Q: What does hybrid DFT (HSE06) give for MgCdTe2 in Pmc21?
A: The electronic permittivity is 5.84, the refractive index is 2.42, the birefringence is 0.024, the reflectance below the gap is 0.172 and the electronic polarisability is 20.0 Å³ per formula unit.

Task: estimate the r2SCAN and r2SCAN+rVV10 result for BaSn$_3$Te$_4$ in No. 65 (remark: has imaginary modes).
Answer: electronic permittivity 22.3, refractive index 4.72, birefringence 0.201, reflectance below the gap 0.423, electronic polarisability 58.2 Å³ per formula unit and highest polar longitudinal frequency 140 cm-1

Task: estimate the r2SCAN and HSE06 result for BaAg(SeO$_4$)$_2$ in No. 2.
Answer: electronic permittivity 3.48, ionic permittivity 5.61, refractive index 1.87, birefringence 0.284, reflectance below the gap 0.091 and electronic polarisability 19.1 Å³ per formula unit

Q: What does PBEsol+U give for NiV(PO$_4$)$_2$ in No. 11?
A: The electronic permittivity is 4.18, the ionic permittivity is 5.75, the refractive index is 2.04, the birefringence is 0.240, the reflectance below the gap is 0.118 and the electronic polarisability is 16.5 Å³ per formula unit.